DFT results

| Formula | Space group | Functional | Result |
|---|---|---|---|
| LiTl2AgS4 | I-4 | r²SCAN+rVV10 | field gradient Vzz (Li) 0.023 ×10²¹ V/m²; field gradient's asymmetry (Li) 0.00; quadrupole coupling size (Li) 0.023 MHz; highest NQR line (Li) 0.011 MHz; field gradient Vzz (Ag) 0.50 ×10²¹ V/m²; field gradient's asymmetry (Ag) 0.00 |
| CsNbSBr4 | C2 | r²SCAN+rVV10 | volume 32.2 Å³ per atom |
| Y4PdTe2Se | P2/m | r²SCAN+rVV10 | plasma frequency 2.68 eV; rms Fermi velocity 3.69 ×10⁵ m/s; resistivity times mean free path 26.6 ×10⁻¹⁶ Ω m²; lowest plasma frequency 2.28 eV; highest plasma frequency 3.03 eV; resistivity times mean free path along best axis 21.1 ×10⁻¹⁶ Ω m² |
| LiCaAs | Pnma | r²SCAN+rVV10 | bulk modulus 47 GPa |